First-principles data

| formula | symmetry | case | method | remark | result |
|---|---|---|---|---|---|
| YCu$_{2}$ScTe$_{4}$ | P2/m, no. 10 | holes | r2SCAN+SOC | The undoped crystal's own electrons and holes change the coefficient by 10 μV/K or more up to 10¹⁸ per cm³ at 300 K, up to 10¹⁹ at 600 K and up to 10²⁰ at 900 K, and the second set's often at heavier doping and lower temperature too. Those values hang on the gap, and on giving electrons and holes the same relaxation time. r2SCAN usually makes a gap too narrow. HSE06 gives these bands a gap of 0.49 eV | highest power factor normalised by the relaxation time at 300 K with a Seebeck coefficient of magnitude no less than 100 microvolts per K 3.8 ×10¹⁰ W/(m K² s) |
| indium vanadate | Cmcm, no. 63 | electrons | HSE06+SOC | - | peak thermoelectric power factor per relaxation time at 300 K 11 ×10¹⁰ W/(m K² s); peak thermoelectric power factor per relaxation time at 600 K 23 ×10¹⁰ W/(m K² s); peak thermoelectric power factor per relaxation time at 900 K 31 ×10¹⁰ W/(m K² s) |
| HgZn$_{2}$Te$_{3}$ | Cc, no. 9 | holes | HSE06+SOC | - | peak thermoelectric power factor per relaxation time at 300 K 5.5 ×10¹⁰ W/(m K² s); peak thermoelectric power factor per relaxation time at 600 K 15 ×10¹⁰ W/(m K² s); peak thermoelectric power factor per relaxation time at 900 K 28 ×10¹⁰ W/(m K² s) |
| beta-calcium tetraborate | - | electrons | HSE06+SOC | - | peak thermoelectric power factor per relaxation time at 600 K 13 ×10¹⁰ W/(m K² s); peak thermoelectric power factor per relaxation time at 900 K 19 ×10¹⁰ W/(m K² s) |
| Cu2HgSiSe4 | I-42m | electrons | HSE06+SOC | - | highest power factor normalised by the relaxation time at 300 K with a Seebeck coefficient of magnitude no less than 100 microvolts per K 1.3 ×10¹⁰ W/(m K² s); highest power factor normalised by the relaxation time at 600 K with a Seebeck coefficient of magnitude no less than 100 microvolts per K 3.7 ×10¹⁰ W/(m K² s) |
| orthorhombic calcium hafnate | - | electrons | r2SCAN+SOC | - | highest power factor normalised by the relaxation time at 300 K with a Seebeck coefficient of magnitude no less than 100 microvolts per K 7.7 ×10¹⁰ W/(m K² s) |
| BaBi6O4(PO4)4 | P-1 | holes | r2SCAN+SOC | - | peak thermoelectric power factor per relaxation time at 300 K 7.8 ×10¹⁰ W/(m K² s); peak thermoelectric power factor per relaxation time at 600 K 11 ×10¹⁰ W/(m K² s); peak thermoelectric power factor per relaxation time at 900 K 12 ×10¹⁰ W/(m K² s) |
| AgIn$_{3}$P$_{2}$Se$_{2}$ | P-4m2, no. 115 | holes | HSE06+SOC | - | peak thermoelectric power factor per relaxation time at 300 K 10 ×10¹⁰ W/(m K² s); peak thermoelectric power factor per relaxation time at 600 K 30 ×10¹⁰ W/(m K² s); peak thermoelectric power factor per relaxation time at 900 K 48 ×10¹⁰ W/(m K² s) |
| InSnTe | R-3m, no. 166 | holes | HSE06+SOC | - | highest power factor normalised by the relaxation time at 300 K with a Seebeck coefficient of magnitude no less than 100 microvolts per K 3.8 ×10¹⁰ W/(m K² s) |
| tetragonal TmAgTe2 | - | holes | HSE | - | highest power factor normalised by the relaxation time at 300 K with a Seebeck coefficient of magnitude no less than 100 microvolts per K 2.5 ×10¹⁰ W/(m K² s); highest power factor normalised by the relaxation time at 600 K with a Seebeck coefficient of magnitude no less than 100 microvolts per K 19 ×10¹⁰ W/(m K² s) |
| BaSrF$_{4}$ | I4$_{1}$/amd, no. 141 | electrons | r2SCAN+SOC | - | peak thermoelectric power factor per relaxation time at 300 K 3.0 ×10¹⁰ W/(m K² s); peak thermoelectric power factor per relaxation time at 600 K 8.4 ×10¹⁰ W/(m K² s); peak thermoelectric power factor per relaxation time at 900 K 15 ×10¹⁰ W/(m K² s) |
| Ge$_{2}$OF$_{2}$ | C2/m, no. 12 | electrons | r2SCAN+SOC | - | peak thermoelectric power factor per relaxation time at 300 K 18 ×10¹⁰ W/(m K² s); peak thermoelectric power factor per relaxation time at 600 K 42 ×10¹⁰ W/(m K² s); peak thermoelectric power factor per relaxation time at 900 K 55 ×10¹⁰ W/(m K² s) |
| ZnGa$_{2}$Te$_{3}$S | P1, no. 1 | electrons | r2SCAN+SOC | - | peak thermoelectric power factor per relaxation time at 300 K 7.2 ×10¹⁰ W/(m K² s); peak thermoelectric power factor per relaxation time at 600 K 25 ×10¹⁰ W/(m K² s); peak thermoelectric power factor per relaxation time at 900 K 45 ×10¹⁰ W/(m K² s) |
| BaErCuS$_{3}$ | Cmcm, no. 63 | electrons | HSE | - | peak thermoelectric power factor per relaxation time at 300 K 3.5 ×10¹⁰ W/(m K² s); peak thermoelectric power factor per relaxation time at 600 K 9.8 ×10¹⁰ W/(m K² s); peak thermoelectric power factor per relaxation time at 900 K 18 ×10¹⁰ W/(m K² s) |